Simulation summary

Q: What does r²SCAN+rVV10 give for Sb0.53Te0.47 glass (remark: a learned potential made the glass; this method failed its lab check; its conductivities tend to be low)?
A: The kAF (T = 100 K) is 0.152 W/(m·K), the kAF (T = 150 K) is 0.158 W/(m·K), the kAF (T = 200 K) is 0.161 W/(m·K), the kAF (T = 250 K) is 0.162 W/(m·K), the kAF (T = 400 K) is 0.163 W/(m·K) and the kAF (T = 500 K) is 0.163 W/(m·K).

Task: estimate the r²SCAN+rVV10 result for orthorhombic Sr2AlSbTe5 (Cmc21).
Answer: avg. on-site spring constant k of Sr 51 N/m, avg. on-site spring constant k of Al 127 N/m, avg. on-site spring constant k of Sb 81 N/m and avg. on-site spring constant k of Te 78 N/m

Q: What does r2SCAN give for rhombohedral Na3TeO3F3 (R3)?
A: The ΔE_hull is 38 meV per atom, the cohesive energy per atom is 3.77 eV atom⁻¹, the ρ_calc is 3.76 g cm⁻³ and the DFT+SOC formation energy is -2.098 eV atom⁻¹.

Q: What does r2SCAN give for Mg2CdP2 (P3m1)?
A: The minimum optical phonon frequency ω_min at the Γ point (imaginary modes negative) is 111.8 cm^-1, the directionally averaged lattice thermal conductivity κL at room temperature is 1.395 W/(m·K), the lattice contribution to the thermal conductivity normal to the c axis at room temperature is 1.356 W/(m·K) and the Tr(κL)/3 at room temperature with zero isotopic mass variance is 1.400 W/(m·K).

Task: estimate the r2SCAN result for tetragonal La2Sc2O (P4/mmm).
Answer: calculated energy gap 0.0 eV

Task: estimate the r²SCAN+rVV10 result for orthorhombic NbCo2CdP3 (Amm2).
Answer: ρ_calc 6.92 g cm⁻³, decomposition energy ΔEd (compound minus competing phases) 53 meV per atom, cohesive energy per atom 4.68 eV atom⁻¹ and density of states at the Fermi level 0.29 per eV per atom

Q: What does r2SCAN give for orthorhombic Ba2Sc2AsP (Imma)?
A: The ρ_calc is 3.934 g cm⁻³, the mean NN distance is 2.934 Å, the unit-cell parameter a is 6.091 Å, the b-axis length is 6.097 Å, the lattice constant c is 21.39 Å and the average distance from As to its 4 nearest neighbors is 2.773 Å.

Q: What does PBEsol give for monoclinic copper(I) gallium oxide (C2) (I-4 order)?
A: The ρ_calc is 5.911 g cm⁻³ and the mean NN distance is 1.896 Å.
As measured, CuGaO2 (R-3m) has a density of 6.034 g/cm³ (X-ray).

Q: What does r²SCAN+U give for LiVSi2O6 clinopyroxene (C2/c)?
A: The absolute value of eQV_zz/h at the vanadium nucleus is 10.3 MHz, the highest V NQR frequency is 2.20 MHz, the Vzz at the Si nucleus is -2.34 ×10²¹ V/m² and the Si-site field-gradient asymmetry parameter is 0.30.

Task: estimate the r2SCAN result for AgAl3 (Pmmn).
Answer: hyperbolic bandwidth 0.00 eV and mean ε2 over 800–2500 nm (interband only, no Drude term) 74

Task: estimate the r²SCAN+rVV10 shifted to the HSE06 gap result for HgZn3Te4 (Pmn21).
Answer: calculated absorption onset relative to the band gap 0.08 eV, energy at which direct absorption first reaches 10 per micrometre 2.78 eV, linear absorption coefficient (direct transitions, 589 nm) 3.9 per μm and ideal solar cell efficiency for a 0.5 μm thick absorber with direct absorption only 26.8 %

Q: What does PET-MAD-S 1.6 (machine-learned potential) give for NbPd (P4/nmm)?
A: The C44 is 70.42 GPa, the highest phonon frequency at q = 0 for the cell used in the calculation is 229.4 cm^-1 and the ν (Hill average) is 0.413.

Task: estimate the r2SCAN result for rhombohedral LaGa3(BO3)4 (R32).
Answer: La 5d orbital occupancy per atom 1.1, occupied La 5d band centre relative to the VBM -3.09 eV, La 4f orbital occupancy per atom 0.2, occupied La 4f band centre relative to the VBM -2.12 eV, Ga 4s orbital occupancy per atom 0.5 and occupied Ga 4s band centre relative to the VBM -6.71 eV

Task: estimate the r²SCAN+SOC result for monoclinic NiAuSe4 (P2/m).
Answer: magnetic anisotropy constant K 0.59 MJ/m³, E_MAE 0.48 meV per magnetic atom and μ₀M_spin 0.09 T

Q: What does r²SCAN shifted to the HSE06 gap give for tetragonal Ba2CaCu2ZnO6 (P4/mmm)?
A: The calculated absorption onset relative to the band gap is 0.37 eV, the energy at which direct absorption first reaches 10 per micrometre is 2.61 eV, the linear absorption coefficient (direct transitions, 589 nm) is 0.00 per μm and the ideal solar cell efficiency for a 0.5 μm thick absorber with direct absorption only is 9.1 %.

Q: What does r²SCAN+rVV10 give for monoclinic FrReCl6 (C2/c)?
A: The NN Re–Cl separation is 2.31 Å and the NN Fr–Cl separation is 3.57 Å.

Task: estimate the HSE06 result for hexagonal burnt lime (P63/mmc) (-0.75% biaxial strain in the (0001) plane).
Answer: calculated energy gap 4.9 eV
Measurements on unstrained CaO (Fm-3m) find a band gap of 6.9 eV (direct, from optical data).

Q: What does r2SCAN give for tetragonal Sc2Pt9Bi (P4/mmm)?
A: The ρλ along the worst axis is 27.7 ×10⁻¹⁶ Ω m².

Task: estimate the r2SCAN result for orthorhombic Ba(OCN)I (Pnma).
Answer: square root of the a-axis mean-square displacement of O at 298 K 0.140 Å, root mean square displacement (RMSD) of O along the crystallographic b axis at 298 K 0.173 Å, rms displacement of O along c at 298 K 0.123 Å, square root of the a-axis mean-square displacement of N at 298 K 0.159 Å, root mean square displacement (RMSD) of N along the crystallographic b axis at 298 K 0.137 Å and rms displacement of N along c at 298 K 0.121 Å

Task: estimate the r²SCAN shifted to the HSE06 gap result for monoclinic Tl2Cr2AsS6 (C2/m).
Answer: calculated absorption onset relative to the band gap 0.17 eV, energy at which direct absorption first reaches 10 per micrometre 2.01 eV, linear absorption coefficient (direct transitions, 589 nm) 15 per μm and ideal solar cell efficiency for a 0.5 μm thick absorber with direct absorption only 24.1 %

Q: What does r2SCAN give for La2Ir9Al16 (Immm)?
A: The V/N is 16 Å³ per atom.

Q: What does r2SCAN give for orthorhombic Nb2V2CrMoAl2 (Pmn21) (2 + 2 superlattice) (remark: doubtful: the average over energy may be far from the value at the Fermi level itself, and can even change the other way)?
A: The electronic density of states near the Fermi level (within about 0.4 eV) is 1.046 states/eV per atom.

Q: What does r²SCAN+rVV10 give for orthorhombic K3Fe2Se4 (Pnma)?
A: The Vzz at the Fe nucleus is 7.52 ×10²¹ V/m² and the Fe-site field-gradient asymmetry parameter is 0.55.

Task: estimate the HSE06 result for K incorporated on the Ba sublattice (K_Ba) in orthorhombic BaAl4O7 (Pnma) (remark: further charges may be stable).
Answer: transition level ε(−1/0) measured from the VBM 0.62 eV and transition level ε(−1/0) measured down from the CBM 5.41 eV

Q: What does r2SCAN give for rutile iron dioxide?
A: The G-modulus is 71 GPa and the Young's modulus of elasticity is 181 GPa.

Task: estimate the r²SCAN shifted to the HSE06 gap result for Tl4UO5 (I4/m).
Answer: RI (long-wavelength limit) 2.39, clamped-ion dielectric permittivity ε(∞) 5.70, index of refraction n for 589 nm light 2.51, long-wavelength birefringence 0.006, birefringence at 589 nm 0.003 and energy at which direct absorption first reaches 1 per micrometre 2.94 eV

Task: estimate the r2SCAN result for monoclinic TiNi4Ge (C2/m).
Answer: C_abs/V of a small sphere in water (400–700 nm) 10 μm²/μm³ and C_abs/V of a small sphere in water (700–1350 nm) 5.3 μm²/μm³

Q: What does r²SCAN+U give for monoclinic CoW(PO4)2 (P21/m)?
A: The average electron effective mass is 2.80 m_e.

Task: estimate the r²SCAN+rVV10 result for tetragonal Na2NpBr6 (P42/mnm).
Answer: NN Np–Br separation 2.77 Å and NN Na–Br separation 2.91 Å

Task: estimate the PBEsol result for tetragonal AgCuCdSiSe4 (I-4) (+2.4% uniaxial strain along [110]).
Answer: ΔE vs. the undeformed cell 2.406 meV per atom and uniaxial tensile stress (negative in compression) 1.391 GPa

Task: estimate the r2SCAN result for DyMn3Co2 (Cmmm) (remark: 4f moments left out).
Answer: net magnetic moment μ 0.8 Bohr magnetons per atom

Task: estimate the dielectric-dependent PBE0 result for a-Ti0.8Sc0.2O1.9 on top of 4H-SiC (remark: a learned potential made the glass).
Answer: calculated Eg of the dielectric 4.771 eV